Simulation summary

r2SCAN predicts that Cr2MgPt9 (space group P4/mmm) has an E_f of -0.44 eV/atom.